First-principles data

Q: What does DFT-r2SCAN give for the (110) surface of zinc-blende InSb [F-43m] (13.8 Å film)?
A: The conduction band minimum below the vacuum level is 3.87 eV.
When it is measured, the surface electron affinity is 4.59 eV (single crystal, (110) face, photoelectric threshold minus gap).

Task: estimate the DFT-r2SCAN result for Mg3CuO4 [Cmmm, no. 65].
Answer: ρ 4.41 g/cm3, ΔE vs. competing phases 52 meV per atom and cohesive energy 4.92 eV atom⁻¹